Computed values

r²SCAN run on As1 Cu1 O4 Pb1 in P-1 finished: static dielectric constant = 12.9
HSE06 run on In1 Zn2 in Cmcm (remark: without LO-TO splitting) finished: highest zone-center phonon frequency = 145 cm-1
PBE0@PBE run on Ge3 Se3 Sn1 Te1 in Pm, +2.4% biaxial strain in the (001) plane, other dimensions held finished: calculated smallest direct gap = 1.810 eV
r²SCAN run on Ag1 Al4 Ge3 Sr2 in P-4m2 finished: resistivity times mean free path along worst axis = 116 ×10⁻¹⁶ Ω m²
r2SCAN+rVV10 run on Br6 Sc1 U1 in C2/m finished: energy above hull = 82 meV/atom, cohesive energy = 4.17 eV/atom, density = 4.86 g/cm³, formation energy with spin-orbit coupling = -1.759 eV/atom
r²SCAN run on Hf2TiAu in P4/mmm finished: nearest neighbours (Hf–Au) = 2.96 Å, nearest neighbours (Hf–Ti) = 2.98 Å
r2SCAN+rVV10 run on Rh(111)/OsB2(210) (ruthenium diboride type) interface (remark: this method failed its lab check) finished: work of separation = 4.13 J/m², work of adhesion (at most twice the metal's surface energy) = 4.13 J/m², contact angle = 57 degrees
r2SCAN+rVV10 run on TeSe2 in P-1 finished: energy above competing phases = 18 meV/atom